DFT results

Crystal & Space group & Case & Theory & Result \\
\hline
tetragonal Ga$_{5}$H$_{9}$ & No. 107 & - & rev-vdW-DF2 & median optical transition energy E$_{med}$ 4.939 eV \\
OsF7 & P-1 & 189Os Mössbauer spectrum & r2SCAN+rVV10 & δ(Os) relative to the ¹⁸⁹Ir source -1.45 mm/s \\
orthorhombic Hf$_{6}$ZrIn & No. 38 & - & r2SCAN & hyperbolic bandwidth 0.00 eV; mean imaginary part of the interband dielectric function from 800 to 2500 nm 49 \\
chalcopyrite CuGaSe2 & I-42d & (102) surface, ending in CuGaSe2 over CuGaSe2 & r2SCAN & isotropic surface stress f (tensile positive) 0.4 N/m \\